* 4H-Ge [P63/mmc]: PET-MAD-S 1.6 (machine-learned potential) cell volume V (8 atoms) 184.1 Å³, volume per atom 23.02 Å³
* monoclinic Gd₂Si₂O₇ [C2/m, #12]: HSE06 hybrid DFT volume of the unit cell (Z = 2) 296.7 Å³
* cubic HfGe₂N₄ [Fd3̄m, #227]: r2SCAN meta-GGA cell volume V 620.1 Å³, number of atoms in the cell 56
* rhombohedral NaAsF₄ [R3̄m, #166]: PET-MAD-S 1.6+D3(BJ) (machine-learned potential) unit-cell volume (hexagonal axes, 18 atoms) 224.0 Å³, volume per atom 12.45 Å³
* hexagonal SnSr₃TeS₇ [P6₃, #173]: r2SCANh unit-cell volume (Z = 2) 660.5 Å³
* trigonal AlGaAs₂ [P3m1, #156]: DFT (PBEsol) unit cell volume 182.4 Å³, number of atoms in the cell 8, volume per atom 22.80 Å³
* tetragonal BiZnBaF [P4/nmm, #129]: r2SCAN meta-GGA volume of the conventional unit cell 200.8 Å³, number of atoms in the cell 8, volume per atom 25.09 Å³
* orthorhombic Ru₃Cr [Imm2, #44]: DFT (PBEsol) unit-cell volume 102.9 Å³, number of formula units Z 2
* tetragonal MoCa₈Sr₂₃O₃₂ [P4/mmm, #123]: r2SCAN meta-GGA unit cell volume (64 atoms) 1041 Å³
* GeSb2Se2Te2 [R-3m]: DFT (PBEsol) unit-cell volume (hexagonal axes) 546.4 Å³, number of formula units Z 3, volume per atom 26.02 Å³
* AuAlSe2 [P2/c]: SevenNet-0 (machine-learned potential) volume of the unit cell (8 atoms) 183.1 Å³
* cubic NiO: revTPSS (remark: not the ground state) unit cell volume 73.75 Å³, number of atoms in the cell 8
* rhombohedral ScGaSeTe₂ [R3̄m, #166]: optPBE-vdW volume of the conventional unit cell (hexagonal axes, 30 atoms) 841.6 Å³
* PbZn2PSb [P4mm]: DFT (PBEsol) cell volume 122.4 Å³, number of formula units Z 1
* tetragonal AlGa₂As₂Sb [I4̄m2, #119]: MACE-MPA-0 (machine-learned potential) unit cell volume (Z = 2) 305.3 Å³
* trigonal WPbBaO₆ [P312, #149]: DFT (PBEsol) conventional cell volume (Z = 1) 146.8 Å³